sodium manganese(III) oxide in #2
functional: MACE-MPA-0 (machine-learned potential)
cell volume (4 atoms): 45.89 Å³
volume per atom: 11.47 Å³

brookite titanium(IV) oxide in #61
functional: DFT-r2SCAN
cell volume: 257.4 Å³
number of atoms in the cell: 24

SnBiSbTe4 in #119
functional: PET-OMAD-S+D3(BJ) (machine-learned potential)
cell volume (Z = 2): 443.3 Å³

Fe6ZnGe in #123
functional: DFT-PBEsol
cell volume (Z = 1): 92.55 Å³

W5MoN6 in #156
functional: DFT-PBEsol
cell volume: 139.0 Å³
number of atoms in the cell: 12

vanadium oxymonochloride in #59
functional: r2SCAN+U+rVV10
cell volume: 98.34 Å³
number of formula units Z: 2

ZnCd3STe3 in #8
functional: Stillinger-Weber (force field)
cell volume (16 atoms): 479.9 Å³

ThMn2Ni3 in #65
functional: DFT-r2SCAN
cell volume (12 atoms): 182.8 Å³